HfCoZn (Cmcm), +1.5% uniaxial strain along [100] by WC → electronic density of states near the Fermi level (within about 0.2 eV) 0.546 states/eV per atom
Hf2VIn (P4/mmm) by r2SCAN meta-GGA → electronic density of states near the Fermi level (within about 0.2 eV) 0.975 states/eV per atom, avg. Fermi velocity v_F 3.024 10⁵ m/s